{"compound": "Ti2C", "space_group": "Pnma", "method": "r²SCAN", "volume of the conventional unit cell [Å³]": 159.0, "number of atoms in the cell": 12, "volume per atom [Å³]": 13.25}